DFT results

| crystal | space group | theory | result |
|---|---|---|---|
| monoclinic Ca3Mg7Sn4 | C2/m | r²SCAN | volume of the conventional unit cell 722.4 Å³; number of formula units Z 2; volume per atom 25.80 Å³ |
| cristobalite-type BPO4 | - | r²SCAN | unit cell volume 125.9 Å³; number of atoms in the cell 12 |